According to DFT-LDA, D03 AlFe3 has a total spin moment of 3.17 μB/formula unit. According to r2SCAN meta-GGA, HfAg3Te4 [P-43m] has a magnetic moment of 0.00 μB per formula unit. At the HSE06 hybrid DFT level, CrAlCdS4 [Imma] (remark: another spin order may be lower) shows a magnetic moment per formula unit of 3.00 μB. According to r²SCANh, MoSbF6 [R-3] (remark: another spin order may be lower) has a net magnetic moment of 3.00 μB/formula unit. At the r2SCAN meta-GGA level, CsLaS6 [P4/nbm] shows a total spin moment of 0.00 μB/formula unit. At the r²SCAN+rVV10 level, Tl2GaAlSe4 [P-4m2] shows a net magnetic moment of 0.00 μB/formula unit. According to DFT (PBEsol), ScSbCr2O6 [R3] (remark: not the ground state) has a total magnetic moment of 6.0 μB/formula unit. At the r2SCAN meta-GGA level, Ca2MnFeO5 [Pmc21] shows a net magnetic moment of 0.00 μB/formula unit. According to r²SCAN+U, α-MoMnO4 has a total magnetic moment of 0.00 μB per formula unit. According to r²SCAN+rVV10, Bi7Y8Te9 [P-4m2] has a net magnetic moment of 0.00 μB per formula unit. At the r²SCAN+rVV10 level, BaCeCuSeS2 [Cmcm] shows a magnetic moment of 0.00 μB/formula unit. According to r²SCAN+rVV10, Cs2UO4 [I4/mmm] has a magnetic moment of 0.00 μB per formula unit. At the vdW-DF-cx level, Tl3Co2Mn [P4/mmm] (remark: another spin order may be lower) shows a net moment of 4.68 μB/formula unit. According to r2SCAN meta-GGA, kagome Sn2Fe3 has a total spin moment per formula unit of 7.33 μB. At the r2SCAN meta-GGA level, SnInV6 [Pm-3] shows a net magnetic moment of 0.00 μB/formula unit. According to r²SCANh, cubic perovskite ZrPbO3 has a net moment of 0.00 μB per formula unit. At the mBEEF level, Fe3V [I4/mmm] (remark: doubtful; another spin order may be lower) shows a net moment of 5.80 μB/formula unit. At the r2SCAN meta-GGA level, Pt2FeW [I4/mmm] shows a magnetic moment of 2.23 μB/formula unit. According to revPBE, Ni3Fe3CoMn [P-4m2] (remark: another spin order may be lower) has a net moment of 14.10 μB/formula unit. At the r2SCAN meta-GGA level, Be4Ti2N5 [R-3m] shows a net magnetic moment of 0.00 μB per formula unit. According to r2SCAN meta-GGA, Mn4Sc4Si7 [I4/mmm] has a magnetic moment per formula unit of 0.00 μB. According to r2SCAN meta-GGA, Ru5FeY2B2 [P4/mbm] has a net moment of 0.00 μB per formula unit. According to r2SCAN meta-GGA, Ni4ScSi3 [P6_3/mmc] has a magnetic moment of 0.00 μB per formula unit. According to HSE06 hybrid DFT, La2Ba2O5 [P2_1/c] has a total magnetic moment per formula unit of 0.00 μB.